| crystal | symmetry | functional | result |
|---|---|---|---|
| NiNa2RbO2 | I4/mmm | r2SCAN + SOC | magnetic anisotropy constant 0.26 MJ/m³; magnetic anisotropy energy 0.16 meV per magnetic atom |
| Sr2MnO6H6 | P2_1/c | r2SCAN + SOC | magnetic anisotropy constant 0.0088 MJ/m³; magnetic anisotropy energy 0.0081 meV per magnetic atom |
| Y3Fe6Co2Ni | R-3m | r2SCAN + SOC | magnetic anisotropy constant 0.58 MJ/m³; magnetic anisotropy energy 0.075 meV per magnetic atom; magnetic anisotropy field 1.3 T; magnetic hardness parameter 0.78; bound on the energy product 240 kJ/m³; spin magnetisation 1.10 T |
| BaCoNiP2 | I-4m2 | r2SCAN + SOC | magnetic anisotropy constant 0.11 MJ/m³; magnetic anisotropy energy 0.064 meV per magnetic atom |
| Mn2N | C2/m | r2SCAN + SOC | magnetic anisotropy constant 0.45 MJ/m³; magnetic anisotropy energy 0.046 meV per magnetic atom |
| MoMnS4 | Cmm2 | r2SCAN + SOC | magnetic anisotropy constant 0.040 MJ/m³; magnetic anisotropy energy 0.013 meV per magnetic atom |
| Ti3MnPd2Al3 | P-62m | r2SCAN + SOC | magnetic anisotropy constant -0.22 MJ/m³; magnetic anisotropy energy -0.046 meV per magnetic atom; spin magnetisation 0.06 T |
| Ni10ZrMg | Pmmm | r2SCAN + SOC | magnetic anisotropy constant 0.37 MJ/m³; magnetic anisotropy field 3.1 T; magnetic hardness parameter 2.26; bound on the energy product 18 kJ/m³; spin magnetisation 0.30 T |